Computed values

NdAlGe (neodymium aluminum germanide) [I41md, #109]
functional: Boltzmann equation in the hybrid HSE06
mean width of the phonons, as a share of their frequency, in HSE06 at 300 K: 0.7 %